Computed values

Crystal & Space group & Case & Method & Remark & Substitutional energy [eV] \\
\hline
M-type LuTaO4 & C2/c & Y substituting for Lu, 1 in 4 & r²SCAN+D3(BJ) & - & -0.22 \\
MoIr$_{3}$ & P6$_{3}$/mmc, hexagonal & Pt$_{Ir}$ defect, site fraction 1/18 & GGA-PBEsol & - & 0.33 \\
α-germanium(II) telluride & R3m, rhombohedral & Re$_{Ge}$ defect, site fraction 1/27 & r²SCAN & - & 2.71 \\
zinc metagermanate ilmenite & - & Fe$_{Ge}$ defect, site fraction 1/8 & r²SCAN & - & 1.84 \\
MgLa$_{2}$N$_{2}$ & I4/mmm, tetragonal & Mn$_{Mg}$ defect, site fraction 1/5 & rMS-RPBEl & doubtful: it includes the strain energy of another functional's geometry & -0.07 \\
Ti2Ni-type Hf$_{2}$Rh & - & Nb$_{Hf}$ defect (6-fold site), site fraction 1/16 & r²SCAN & - & 0.71 \\
V$_{5}$S$_{4}$ & I4/m, tetragonal & Ag$_{V}$ defect (12-fold site), site fraction 1/15 & HSE & - & 4.02 \\
Ni$_{6}$Zn$_{2}$N & P4/mmm, tetragonal & In$_{Zn}$ defect, site fraction 1/8 & r²SCAN & - & 0.34 \\
InGa$_{3}$P$_{4}$ & Amm2, orthorhombic & Cd$_{In}$ defect, site fraction 1/4 & PET-OMat-S (machine-learned potential) & - & 0.70 \\
Sc$_{3}$CuZn$_{3}$Si$_{2}$ & P31m, trigonal & Sn$_{Si}$ defect, site fraction 1/6 & optB88-vdW & doubtful: it includes the strain energy of another functional's geometry & 0.98 \\
PtCuAl$_{6}$ & Pmmm, orthorhombic & Si$_{Al}$ defect (site 1 of 3), site fraction 1/24 & TM & - & 0.15 \\
SnGe$_{5}$ & Cm, monoclinic & As$_{Sn}$ defect, site fraction 1/6 & r²SCAN+D3(BJ) & doubtful: it includes the strain energy of another functional's geometry & 0.40 \\
Li$_{2}$LaAlO$_{4}$ & I$\bar{4}$2m, tetragonal & Zn$_{Li}$ defect, site fraction 1/8 & HSE & doubtful: it includes the strain energy of another functional's geometry & 4.51 \\
CuGa$_{5}$Te$_{8}$ & C2, monoclinic & Sb$_{Te}$ defect (site 1 of 4), site fraction 1/24 & PET-MAD-S 1.6 (machine-learned potential) & - & 0.78 \\
RhNi3Al4 & P4/mmm & Co substituting for Ni (site 1 of 2), 1 in 12 & r²SCAN+rVV10 & - & 0.38 \\
Ba$_{3}$SrNb$_{2}$O$_{9}$ & P$\bar{3}$m1, trigonal & Na$_{Ba}$ defect (12-fold site), site fraction 1/9 & r²SCAN & doubtful: the cell's symmetry or starting geometry may have kept it from a lower structure & 5.46 \\